Calculated properties

TiMoCN in P3m1 by DFT (r2SCAN) → cell volume V (Z = 1) 41.21 Å³